Formula & Symmetry & Functional & Magnetic moment [μB/atom] \\
\hline
TlSbSeS & R3m & DFT (PBE) & 0.00 \\
U$_{4}$NiGa$_{12}$ & Im$\bar{3}$m & r2SCAN meta-GGA & 0.00 \\
TlGa(SO$_{4}$)$_{2}$ & P321 & r2SCAN meta-GGA & 0.00 \\
SrPt3Sb & P4mm & DFT (PBE) & 0.00 \\